GFN1-xTB (tight binding) gives alpha-Sn in Fd-3m (biaxial ε_∥ = +1%, (001) plane) a lowest zone-centre optic mode frequency (negative when imaginary) of 209.9 cm⁻¹.